First-principles data

Formula, Symmetry, Theory, As quadrupolar coupling constant C_Q (absolute value) [MHz], Highest ν_NQR(As) [MHz]
Ca(AsF6)2, P-4m2, r2SCAN+rVV10, 14.5, 7.67